First-principles data

Formula  Case  Theory  Remark  Calculated lowest direct band-gap energy E_dir [eV]  observed
B2 potassium fluoride (110)  13.5 Å thick film  DFT (r2SCAN)  doubtful  5.489  bulk KF (rocksalt, Fm-3m): band gap 10.9 eV (80 K, direct, Γ15(3/2)-Γ1 interband threshold, optical absorption)